Task: estimate the r2SCAN meta-GGA result for a (10-1)-oriented Ta2BeSi surface [P21/m, monoclinic].
Answer: work function 4.70 eV

Q: What does r2SCAN+rVV10 give for RbAuCl4 [C2/c, monoclinic]?
A: The mean phonon frequency (Rb) is 68 cm-1, the mean phonon frequency (Au) is 115 cm-1 and the mean phonon frequency (Cl) is 181 cm-1.

Q: What does r2SCAN meta-GGA give for GeSi3 [P-4m2, tetragonal]?
A: The highest polar longitudinal frequency is 495 cm-1.

Task: estimate the r2SCAN meta-GGA result for Sc3CuZn2 [Cmmm, orthorhombic].
Answer: permittivity at 633 nm (ε1) 1.1 and permittivity at 633 nm (ε2) 13

Task: estimate the r2SCAN meta-GGA result for ScInTe3 [Cmc21, orthorhombic].
Answer: electronic permittivity 9.65

Q: What does r2SCAN meta-GGA give for Sc3Ag4Sn4 [Immm, orthorhombic]?
A: The electrons per atom (filled shells, Sc 3d) is 1.8, the band centre from the Fermi level (filled shells, Sc 3d) is -1.66 eV, the electrons per atom (filled shells, Ag 4d) is 9.8, the band centre from the Fermi level (filled shells, Ag 4d) is -5.58 eV, the electrons per atom (filled shells, Sn 5s) is 1.5 and the band centre from the Fermi level (filled shells, Sn 5s) is -7.99 eV.

Q: What does r2SCAN and r2SCAN+rVV10 give for Zn3In2Se6 [R3, rhombohedral] (remark: signs depend on the cell's orientation)?
A: The Pockels coefficient (r33) is -5.37 pm/V, the Pockels coefficient (r13) is 2.17 pm/V, the Pockels coefficient (r51) is 1.53 pm/V, the Pockels coefficient (r11) is -0.16 pm/V, the Pockels coefficient (r41) is 0.12 pm/V and the Pockels coefficient (r22) is -0.07 pm/V.

Q: What does r2SCAN meta-GGA give for CaPt3Ga2 [P6/mmm, hexagonal]?
A: The elastic constant (C11) is 240 GPa, the elastic constant (C12) is 79.6 GPa, the elastic constant (C13) is 103 GPa, the elastic constant (C33) is 305 GPa and the elastic constant (C44) is 64.7 GPa.